With AMSET without the carriers' screening of phonons (r2SCAN's bands fitted to HSE06's, with spin-orbit coupling), we obtain for SrCaPb in #62 a relative contribution of polar optical phonons to hole scattering in the pure crystal at 900 K of 88 %, a ratio of the maximum p-type power factor along the best axis to the worst-axis power factor at the same carrier concentration (AMSET, 900 K) of 4.3, a peak thermoelectric power factor (PF) for holes along the most favorable axis calculated with AMSET at 900 K of 9.0 μW/(cm K²), an AMSET electrical conductivity at 900 K for a hole concentration of 10¹⁹ cm⁻³ of 29 S/cm and an AMSET-calculated mobility at 900 K for a hole concentration of 10¹⁹ cm⁻³ of 9 cm²/(V s).
Calculations on Mg$_{2}$ZnSe$_{2}$S in #36 with AMSET without the carriers' screening of phonons (r2SCAN's bands fitted to HSE06's, with spin-orbit coupling) yield a relative contribution of polar optical phonons to hole scattering in the pure crystal at 900 K of 93 %, a ratio of the maximum p-type power factor along the best axis to the worst-axis power factor at the same carrier concentration (AMSET, 900 K) of 1.4, a peak thermoelectric power factor (PF) for holes along the most favorable axis calculated with AMSET at 900 K of 6.7 μW/(cm K²), an AMSET electrical conductivity at 900 K for a hole concentration of 10¹⁹ cm⁻³ of 4 S/cm and an AMSET-calculated mobility at 900 K for a hole concentration of 10¹⁹ cm⁻³ of 2 cm²/(V s).